Calculated properties

r2SCAN+rVV10 with HSE06 band edges run on Ta(100) (Im-3m) on BaGeF6(10-10) (R-3m) (remark: this method failed a lab check: a barrier's change between two metals on one substrate) finished: electron barrier = 1.92 eV, hole barrier = 6.64 eV
DFT (PBEsol) run on Zr4CN3 (Pmmm) finished: bulk modulus = 261 GPa